DFT results

We ran r²SCAN on TbReB4 (No. 55) and found that its C44 is 201 GPa, its C55 is 205 GPa and its C66 is 224 GPa.
When Mg3Rh4Bi (No. 166) is calculated with r²SCAN, the C11 is 241 GPa, the C12 is 90.3 GPa, the C13 is 82.2 GPa, the C33 is 250 GPa, the C44 is 67.8 GPa and the C14 is -8.1 GPa.
We ran r2SCAN+rVV10 on BaSrSb2As2 (No. 6) and found that its C11 is 69.6 GPa, its C12 is 31.2 GPa, its C13 is 30.5 GPa, its C22 is 87.7 GPa, its C23 is 10.0 GPa and its C33 is 67.2 GPa.
When Mg6Ag5In (No. 71) is calculated with r²SCAN, the C11 is 123 GPa, the C12 is 60.8 GPa, the C13 is 15.9 GPa, the C22 is 75.3 GPa, the C23 is 61.4 GPa and the C33 is 121 GPa.
When K2Y2ZrSe6 (No. 12) is calculated with r2SCAN+rVV10, the C11 is 82.9 GPa, the C12 is 21.4 GPa, the C13 is 16.2 GPa, the C22 is 86.6 GPa, the C23 is 16.6 GPa and the C33 is 47.4 GPa.
When La3ZnSn3 (C2/m) is calculated with r²SCAN, the C44 is 50.0 GPa, the C55 is 22.4 GPa, the C66 is 33.4 GPa, the C15 is -3.9 GPa, the C25 is 2.5 GPa and the C35 is 0.6 GPa.
We ran r²SCAN on HfAuSi (No. 12) and found that its C46 is 2.0 GPa.
We ran r²SCAN on Cr4Ni15Ga (P4/mmm) and found that its C11 is 264 GPa, its C12 is 162 GPa, its C13 is 161 GPa, its C33 is 263 GPa, its C44 is 142 GPa and its C66 is 145 GPa.
We ran r²SCAN on CaPtSi (No. 14) and found that its C44 is 39.6 GPa, its C55 is 49.3 GPa, its C66 is 33.7 GPa, its C15 is -6.9 GPa, its C25 is 5.1 GPa and its C35 is -9.4 GPa.
When TaNb5Sn2 (P-4m2) is calculated with r²SCAN, the C11 is 274 GPa, the C12 is 139 GPa, the C13 is 117 GPa, the C33 is 284 GPa, the C44 is 32.8 GPa and the C66 is 25.2 GPa.
We ran r²SCAN on Y2ZnIn2 (No. 12) and found that its C44 is 57.2 GPa, its C55 is 39.4 GPa, its C66 is 41.0 GPa, its C15 is 5.2 GPa, its C25 is 2.0 GPa and its C35 is 0.5 GPa.
When CaAu2SnGe (P4/nmm) is calculated with r²SCAN, the C11 is 102 GPa, the C12 is 51.3 GPa, the C13 is 71.5 GPa, the C33 is 120 GPa, the C44 is 17.7 GPa and the C66 is 18.9 GPa.
When V(C4O4)F·2H2O (No. 14) is calculated with r2SCAN+U+rVV10, the C11 is 117 GPa, the C12 is 15.4 GPa, the C13 is 31.0 GPa, the C22 is 60.5 GPa, the C23 is 9.1 GPa and the C33 is 149 GPa.
We ran r2SCAN+rVV10 on Cd(H2PO3)2·H2O (No. 2) and found that its C45 is 0.9 GPa, its C46 is -2.4 GPa and its C56 is -4.2 GPa.
We ran r²SCAN on Ir4Ag2B3 (No. 38) and found that its C11 is 492 GPa, its C12 is 133 GPa, its C13 is 136 GPa, its C22 is 451 GPa, its C23 is 141 GPa and its C33 is 282 GPa.
When VWCr3 (No. 63) is calculated with r²SCAN, the C11 is 308 GPa, the C12 is 63.7 GPa, the C13 is 125 GPa, the C22 is 356 GPa, the C23 is 64.6 GPa and the C33 is 309 GPa.